First-principles data

[r2SCAN] RhNiCu2 (Pmm2): density of electronic states g(E) within roughly 0.2 eV on either side of the Fermi level = 0.799 states/eV per atom, avg. Fermi velocity v_F = 3.182 10⁵ m/s, spin polarization ratio near the Fermi energy = -47.67 %, largest on-site spin moment = 0.739 μ_B, isotropically averaged Drude plasma energy = 5.409 eV, bulk resistivity × MFP, directional mean = 8.998 10⁻¹⁶ Ω m²
[r2SCAN] Ca4Mg3Ir2 (C2/m, no. 12), Mössbauer hyperfine parameters of 193Ir: isomeric shift of iridium referred to Ir metal = 1.46 mm/s
[r2SCAN] Pd4Pt5Zn4 (I4/m, no. 87): bulk modulus B = 198 GPa
[GW (G0W0@r2SCAN)] tetragonal AgInSe2: quasiparticle renormalization factor Z at the VBM = 0.71, renormalisation factor Z at the conduction-band minimum = 0.74
[HSE06] C15H19N (P-1): computed minimum direct energy gap = 4.74 eV, computed energy gap including spin-orbit interaction = 4.71 eV
[HSE06] ordered Sc0.5Al0.5N (Pmc21, no. 26), point defect Fe_Sc: (+/0) level relative to the valence band maximum = 0.45 eV, (+/0) level's depth below the conduction band minimum = 3.77 eV, (0/-) level relative to the valence band maximum = 2.64 eV, (0/-) level's depth below the conduction band minimum = 1.58 eV
[r2SCAN] ScAlCO (P63mc, no. 186): maximum polar LO phonon wavenumber = 826 cm-1
[PBEsol] Mn2Fe2HfZrSi4 (C222, no. 21): lowest zone-center optical phonon frequency (negative if imaginary) = 99.96 cm-1
[r2SCAN] RuPt4 (R-3m, no. 166): mean Ru Bader volume = 13.3 Å^3, mean Pt Bader volume = 15.3 Å^3
[LDA] BeMg3SeTe3 (Cm) (remark: doubtful: it includes the strain energy of another functional's geometry): heat of formation = -0.75 eV atom⁻¹
[r2SCAN+rVV10] tetragonal MgF2 (110)/cubic NbN (100) (remark: an idealized interface; this method failed its lab check): inverse interfacial capacitance density in the static limit = -3.9 m²/F, relaxed-ion EOT penalty = -1.3 Å
[r2SCAN+rVV10] monolayer BiOBr on Pb(111): unrelaxed W_sep = 0.305 J/m^2, vertical separation d_z at the interface = 3.43 Å, WF of the contact = 3.80 eV, vacuum level shift on adding the 2D layer = 0.599 eV
[r2SCAN] CaAl12Si4O27 (P-3, no. 147): bulk modulus B = 225 GPa
[r2SCAN] Sc3Mg3In2 (Pmmm, no. 47): atomic volume = 22.3 Å3/atom
[r2SCAN] UNTe (P4/nmm, no. 129): magnitude of m_s(U) with SOC = 0.96 μ_B, magnitude of m_s(Te) with SOC = 0.17 μ_B, total spin mag. moment incl. SO coupling = 0.89 μB per formula unit
[r2SCAN+U and HSE06] NiSn2F6 (C2/c): static dielectric constant ε_0 = 11.6
[HSE06] La10Ag8LiZn (I4/mmm) (remark: doubtful: it includes the strain energy of another functional's geometry): heat of formation = -0.25 eV atom⁻¹
[r2SCAN+D3(BJ)-ATM] Sr2AuBiO6 (C2/m, no. 12) (remark: doubtful): electron effective mass = 0.69 m_e
[r2SCAN] CaLaAuGa (F-43m, no. 216): computed bandgap energy = 0.00 eV
[r2SCAN] Li8TcO6 (R-3, no. 148): m_e* in the ab plane = 5.6 m_e, conduction-band effective mass along c = 28 m_e
[LDA] Co3PtPd2 (P3m1, no. 156): density of electronic states g(E) within roughly 0.4 eV on either side of the Fermi level = 1.211 states/eV per atom, spin polarization ratio near the Fermi energy = -55.41 %, largest on-site spin moment = 1.880 μ_B
[r2SCAN+SOC] VSbO2F6 (P-1, no. 2), positive charge carriers (holes) (remark: The holes are so heavy that they may hop rather than move in bands, which the calculation assumes): thermopower at 900 K for a doping level of 1e+18 cm⁻³ = 807 μV/K, thermopower at 900 K for a doping level of 1e+19 cm⁻³ = 608 μV/K, thermopower at 900 K for a doping level of 1e+20 cm⁻³ = 410 μV/K, thermopower at 900 K for a doping level of 1e+21 cm⁻³ = 208 μV/K
[r2SCAN+U] Eu2VO4 (C2/m, no. 12): europium 5d occupation number per atom = 1.0, occupied Eu 5d band center relative to the Fermi level = -4.62 eV, europium 4f occupation number per atom = 6.6, occupied Eu 4f band center relative to the Fermi level = -0.47 eV, vanadium 3d occupation number per atom = 3.1, occupied V 3d band center relative to the Fermi level = -3.52 eV
[r2SCAN] YNiGa5 (P4/mmm, no. 123): median phonon energy weighted by contribution to the resistivity at 77 K = 11 meV